Simulation summary

formula; space group; theory; result
ScIn₂Al; P4/mmm; r2SCAN meta-GGA; "mean Bader basin volume (Sc) 12.6 Å³; mean Bader basin volume (In) 25.0 Å³; mean Bader basin volume (Al) 20.1 Å³"
Cs₂YF₅; P4/mmm; r2SCAN meta-GGA; "mean Bader basin volume (Cs) 37.1 Å³; mean Bader basin volume (Y) 11.9 Å³; mean Bader basin volume (F) 18.2 Å³"
CaPO₃F·2H₂O; P1̄; r2SCAN+rVV10; "mean Bader basin volume (Ca) 11.6 Å³; mean Bader basin volume (H) 1.8 Å³; mean Bader basin volume (P) 2.8 Å³; mean Bader basin volume (O) 16.4 Å³; mean Bader basin volume (F) 15.0 Å³"
Mg₅Zn₁₂Ga₂; C2/m; r2SCAN meta-GGA; "mean Bader basin volume (Mg) 7.2 Å³; mean Bader basin volume (Zn) 20.6 Å³; mean Bader basin volume (Ga) 18.3 Å³"
La₂Ni₃Si; Fmmm; r2SCAN meta-GGA; "mean Bader basin volume (La) 21.9 Å³; mean Bader basin volume (Ni) 18.3 Å³; mean Bader basin volume (Si) 20.0 Å³"
MgAgAu₂; I4/mmm; r2SCAN meta-GGA; "mean Bader basin volume (Mg) 5.7 Å³; mean Bader basin volume (Ag) 17.8 Å³; mean Bader basin volume (Au) 22.9 Å³"
Mg₃Zn₂Al; Fd3̄m; r2SCAN meta-GGA; "mean Bader basin volume (Mg) 9.7 Å³; mean Bader basin volume (Zn) 31.5 Å³; mean Bader basin volume (Al) 17.1 Å³"
C₂₂H₃₄CoN₂O₂₀Zn; P1̄; r2SCAN+U+rVV10; "mean Bader basin volume (N) 10.3 Å³; mean Bader basin volume (H) 3.5 Å³; mean Bader basin volume (Zn) 8.7 Å³; mean Bader basin volume (Co) 10.6 Å³; mean Bader basin volume (C) 8.1 Å³; mean Bader basin volume (O) 16.9 Å³"
TiCu₄ZnIn₂; P4/mmm; r2SCAN meta-GGA; "mean Bader basin volume (Ti) 11.2 Å³; mean Bader basin volume (Cu) 14.6 Å³; mean Bader basin volume (Zn) 13.4 Å³; mean Bader basin volume (In) 17.9 Å³"
Ba₅In₂Sn; I4/mcm; r2SCAN meta-GGA; "mean Bader basin volume (Ba) 37.0 Å³; mean Bader basin volume (In) 50.9 Å³; mean Bader basin volume (Sn) 70.3 Å³"
La3IrIn; P21/m; r2SCAN meta-GGA; "mean Bader basin volume (La) 27.7 Å³; mean Bader basin volume (Ir) 30.9 Å³; mean Bader basin volume (In) 42.4 Å³"
ScHfPd₄; C2/m; r2SCAN meta-GGA; "mean Bader basin volume (Sc) 10.2 Å³; mean Bader basin volume (Hf) 12.9 Å³; mean Bader basin volume (Pd) 19.4 Å³"
Zr₃RhAl₃; Cmcm; r2SCAN meta-GGA; "mean Bader basin volume (Zr) 17.0 Å³; mean Bader basin volume (Rh) 27.4 Å³; mean Bader basin volume (Al) 17.1 Å³"
LaCuGa₅; P4/mmm; r2SCAN meta-GGA; "mean Bader basin volume (La) 20.9 Å³; mean Bader basin volume (Cu) 14.8 Å³; mean Bader basin volume (Ga) 20.0 Å³"
Zr₂FePd₉; P4/mmm; r2SCAN meta-GGA; "mean Bader basin volume (Zr) 12.3 Å³; mean Bader basin volume (Fe) 11.3 Å³; mean Bader basin volume (Pd) 16.6 Å³"